DFT results

Calculations on Cu6CrO8 in #225 with r2SCAN+DMFT at 600 K, paramagnetic yield a largest instantaneous local moment along one axis by DMFT of 2.28 μB, a paramagnet's largest lasting local moment along one axis by DMFT of 2.00 μB and a gap of the paramagnet by DMFT of 1.45 eV.